DFT results

Calculations on intermetallic IrPt5 in Cmmm with r2SCAN yield a density of states at the Fermi energy including spin-orbit interaction of 1.52 per eV per atom and a cohesive energy including spin-orbit coupling of 5.30 eV atom⁻¹. Calculations on Sc4GeAsTe2 in P2/m with r2SCAN yield a density of states at the Fermi energy including spin-orbit interaction of 0.33 per eV per atom. Calculations on intermetallic Fe5Pt6Zn in C2/m with r2SCAN yield a density of states at the Fermi energy including spin-orbit interaction of 0.41 per eV per atom and a cohesive energy including spin-orbit coupling of 4.97 eV atom⁻¹. Calculations on RuIr7 in Fm-3m with r2SCAN yield a density of states at the Fermi energy including spin-orbit interaction of 0.85 per eV per atom and a cohesive energy including spin-orbit coupling of 6.39 eV atom⁻¹. With r2SCAN, we obtain for MnTa4Se8 (manganese tantalum selenide) in P6_3/mmc a density of states at the Fermi energy including spin-orbit interaction of 0.24 per eV per atom. Calculations on NbTe4 (niobium telluride) in P4/mcc with r²SCAN+rVV10 yield a density of states at the Fermi energy including spin-orbit interaction of 0.31 per eV per atom. Calculations on Pt2CuGe (platinum copper germanide) in Fmmm with r2SCAN yield a density of states at the Fermi energy including spin-orbit interaction of 0.27 per eV per atom. Calculations on In2BiP (indium bismuth phosphide) in I-42d with r²SCAN+rVV10 yield a density of states at the Fermi energy including spin-orbit interaction of 0.001 per eV per atom. Calculations on Hf9Mo4Si (hafnium molybdenum silicide) in P6_3/mmc with r2SCAN yield a density of states at the Fermi energy including spin-orbit interaction of 0.60 per eV per atom. With r2SCAN, we obtain for intermetallic CrPd3Au2 in Cmmm a density of states at the Fermi energy including spin-orbit interaction of 0.77 per eV per atom. With r2SCAN, we obtain for Ta2Fe3Sn in P63/mmc a density of states at the Fermi energy including spin-orbit interaction of 0.69 per eV per atom. With r2SCAN, we obtain for Sr2PtAgN (strontium platinum silver nitride) in P4/mmm a density of states at the Fermi energy including spin-orbit interaction of 0.35 per eV per atom. With r²SCAN+rVV10, we obtain for Ba2GaSnP (barium gallium tin phosphide) in P2_1/m a density of states at the Fermi energy including spin-orbit interaction of 0.03 per eV per atom. With r2SCAN, we obtain for Y3Hf3Rh9Si2 (yttrium hafnium rhodium silicide) in P-62m a density of states at the Fermi energy including spin-orbit interaction of 0.25 per eV per atom and a cohesive energy including spin-orbit coupling of 6.14 eV atom⁻¹. Calculations on intermetallic Sr3Pd2Au9 in Immm with r2SCAN yield a density of states at the Fermi energy including spin-orbit interaction of 0.34 per eV per atom. Calculations on Bi2Sr6NSe in P2_1/c with r²SCAN+rVV10 yield a density of states at the Fermi energy including spin-orbit interaction of 0.49 per eV per atom. With r2SCAN, we obtain for YbRhIn5 in P4/mmm a density of states at the Fermi energy including spin-orbit interaction of 0.51 per eV per atom. Calculations on La2PtSi3 in P6/mmm with r2SCAN yield a density of states at the Fermi energy including spin-orbit interaction of 0.49 per eV per atom and a cohesive energy including spin-orbit coupling of 5.56 eV atom⁻¹. Calculations on intermetallic Hf5Co4 in C2/m with r2SCAN yield a density of states at the Fermi energy including spin-orbit interaction of 0.76 per eV per atom and a cohesive energy including spin-orbit coupling of 5.60 eV atom⁻¹. Calculations on intermetallic La2In3Sn3 in Pmmm with r2SCAN yield a density of states at the Fermi energy including spin-orbit interaction of 0.49 per eV per atom. With r²SCAN+rVV10, we obtain for intermetallic La2CuBi4 in P-4m2 a density of states at the Fermi energy including spin-orbit interaction of 0.44 per eV per atom. Calculations on La4CoSb2 (lanthanum cobalt antimonide) in I4/mmm with r²SCAN+rVV10 yield a density of states at the Fermi energy including spin-orbit interaction of 0.75 per eV per atom. Calculations on CeTh2PuS4 (cerium thorium plutonium sulfide) in P2/m with r2SCAN yield a density of states at the Fermi energy including spin-orbit interaction of 0.85 per eV per atom. With r2SCAN, we obtain for Ti2Pt9Al in P4/mmm a density of states at the Fermi energy including spin-orbit interaction of 0.36 per eV per atom and a cohesive energy including spin-orbit coupling of 5.79 eV atom⁻¹. Calculations on intermetallic HfCo4Au in F-43m with r2SCAN yield a density of states at the Fermi energy including spin-orbit interaction of 1.02 per eV per atom. With r2SCAN, we obtain for MgIr3Al2 in Cmmm a density of states at the Fermi energy including spin-orbit interaction of 0.17 per eV per atom and a cohesive energy including spin-orbit coupling of 5.54 eV atom⁻¹. With r2SCAN, we obtain for La7Ni2Te2 in Imm2 a density of states at the Fermi energy including spin-orbit interaction of 0.82 per eV per atom. With r2SCAN, we obtain for intermetallic Ag4In3Sn in Pmm2 a density of states at the Fermi energy including spin-orbit interaction of 0.29 per eV per atom. With r2SCAN, we obtain for intermetallic Ag2Au3Al in Cmmm a density of states at the Fermi energy including spin-orbit interaction of 0.28 per eV per atom. Calculations on YIrSi3 (yttrium iridium silicide) in I4mm with r2SCAN yield a density of states at the Fermi energy including spin-orbit interaction of 0.24 per eV per atom and a cohesive energy including spin-orbit coupling of 5.71 eV atom⁻¹. Calculations on intermetallic Pt2MnIn in Pmmn with r2SCAN yield a density of states at the Fermi energy including spin-orbit interaction of 0.26 per eV per atom. With r2SCAN, we obtain for ZrIr4Zn2Sn in P4/mmm a density of states at the Fermi energy including spin-orbit interaction of 0.24 per eV per atom.